DFT results

Within r2SCAN+rVV10, Li2PtSb [F-43m] is found to have a conventional cell volume (Z = 4) of 248.3 Å³. InGa₂As₂Sb [Imm2, orthorhombic] was studied in GGA-PBEsol, where its conventional cell volume (12 atoms) equals 315.8 Å³ and its volume per atom equals 26.32 Å³. Cs₂Pt₃Ge₄ [I4/mmm, tetragonal] was studied in r2SCAN+rVV10, where its conventional cell volume equals 431.8 Å³ and its number of atoms in the cell equals 18. InAl2N3 [P3m1] was studied in GGA-PBEsol, where its conventional cell volume equals 72.40 Å³ and its number of formula units Z equals 1. NaCl-type ScO was studied in GGA-PBEsol, where its conventional cell volume (Z = 4) equals 85.84 Å³. Ca₂Hf₂GeCl₅ [Immm, orthorhombic] was studied in GGA-PBE (remark: doubtful: it relaxed to a cell whose proportions differ from the given one's by over 8%), where its conventional cell volume equals 493.4 Å³ and its number of atoms in the cell equals 20. Within GGA-PBEsol, Mg₁₁Hf₁₁TiAgB₄₈ [P6/mmm, hexagonal] is found to have a conventional cell volume of 697.7 Å³, a number of formula units Z of 1 and a volume per atom of 9.690 Å³. IrCuAl2 [Cmme] was studied in MS0, where its conventional cell volume (16 atoms) equals 210.9 Å³. Within PET-MAD-S 1.6 (machine-learned potential), LaLuF₆ [P2/m, monoclinic] is found to have a conventional cell volume (8 atoms) of 125.7 Å³. Within r2SCAN+rVV10, LaAgSiS₄ [I4̄, tetragonal] is found to have a conventional cell volume of 308.6 Å³, a number of formula units Z of 2 and a volume per atom of 22.04 Å³. Within GGA-PBEsol, Al₄SiO₈ [C2/m, monoclinic] is found to have a conventional cell volume (Z = 2) of 249.2 Å³. Within r²SCAN, Mg₂AgGaSeO₃ [Cm, monoclinic] is found to have a conventional cell volume of 238.5 Å³ and a number of atoms in the cell of 16. GdRu₂SiC [Cmcm, orthorhombic] was studied in GGA-PBE, where its conventional cell volume equals 306.0 Å³ and its number of formula units Z equals 4. La₆WO₁₂ [R3̄, rhombohedral] was studied in r2SCAN+rVV10, where its conventional cell volume (hexagonal axes, 57 atoms) equals 904.6 Å³ and its volume per atom equals 15.87 Å³. YIn₄N₅ [I4/m, tetragonal] was studied in GGA-PBEsol, where its conventional cell volume (20 atoms) equals 258.8 Å³. Ni₅Si₃ [P6₃/mcm, hexagonal] was studied in r²SCAN, where its conventional cell volume equals 177.9 Å³ and its number of atoms in the cell equals 16. CdHgSe₂ [P3m1, trigonal] was studied in MACE-MPA-0 (machine-learned potential), where its conventional cell volume equals 122.8 Å³ and its number of formula units Z equals 1. tetragonal ZrO₂ was studied in HSE06+D3, where its conventional cell volume (Z = 2) equals 65.22 Å³ and its volume per atom equals 10.87 Å³. Pb₂Ti₂O₅ [P4/mmm, tetragonal] was studied in PBEsol+U, where its conventional cell volume equals 123.1 Å³ and its number of atoms in the cell equals 9. CsSc₁₅In₁₄Hf₆Se₄₂ [R3̄, rhombohedral] was studied in r2SCAN+rVV10, where its conventional cell volume (hexagonal axes) equals 6447 Å³, its number of atoms in the cell equals 234 and its volume per atom equals 27.55 Å³. perovskite YFeO₃ was studied in r2SCANh, where its conventional cell volume (20 atoms) equals 223.2 Å³. Sn₂O₃ [P2₁/c, monoclinic] was studied in GGA-PBEsol, where its conventional cell volume equals 278.2 Å³, its number of atoms in the cell equals 20 and its volume per atom equals 13.91 Å³. Within r2SCAN+D3(BJ), InCl₂Br [C2/m, monoclinic] is found to have a conventional cell volume of 450.5 Å³, a number of atoms in the cell of 16 and a volume per atom of 28.16 Å³. TiSiN₂S [Cm, monoclinic] was studied in GGA-PBE, where its conventional cell volume (Z = 4) equals 293.3 Å³ and its volume per atom equals 14.67 Å³. Ni₄Zr₂Si₄Ge [Ibam, orthorhombic] was studied in GGA-PBE, where its conventional cell volume equals 616.0 Å³ and its number of formula units Z equals 4. Within r²SCAN, Ti₂Mo₂Ru [I4/mmm, tetragonal] is found to have a conventional cell volume of 151.6 Å³ and a number of atoms in the cell of 10. Within r²SCAN, CeNp₃S₄ [Cmmm, orthorhombic] is found to have a conventional cell volume (16 atoms) of 367.2 Å³. HfNi₄Zn [F4̄3m, cubic] was studied in GGA-PBEsol, where its conventional cell volume (24 atoms) equals 295.2 Å³. Within GGA-PBEsol, Ni2AsBi [P-6m2] is found to have a conventional cell volume of 65.63 Å³ and a number of atoms in the cell of 4. Ba₂ZrTaO₆ [Fm3̄m, cubic] was studied in r2SCAN+rVV10, where its conventional cell volume equals 567.9 Å³, its number of formula units Z equals 4 and its volume per atom equals 14.20 Å³. Pb₂GaNbO₆ [P4/mmm, tetragonal] was studied in SevenNet-l3i5 (machine-learned potential), where its conventional cell volume equals 131.8 Å³ and its number of formula units Z equals 1. Within GGA-PBE, TaSbO₅ [I4mm, tetragonal] is found to have a conventional cell volume (Z = 2) of 265.1 Å³.